We ran r²SCAN on Sc₄AsSe₂ (No. 63) and found that its average volume per atom is 21.0 Å³/atom.